First-principles data

crystal & symmetry & method & result \\
\hline
K$_4$VBi$_2$ & No. 63 & DFT-PBE & unit-cell volume 1199 Å³; number of formula units Z 4 \\
CaZr$_2$Co$_2$ & No. 139 & rev-vdW-DF2 & unit-cell volume (Z = 2) 196.4 Å³; volume per atom 19.64 Å³ \\
RbDyO$_2$ & No. 166 & PET-OMat-S (machine-learned potential) & unit-cell volume (hexagonal axes, Z = 3) 210.1 Å³ \\
Ta$_2$Nb$_2$VN$_5$ & No. 187 & PET-OMat-S (machine-learned potential) & unit-cell volume (Z = 1) 105.9 Å³ \\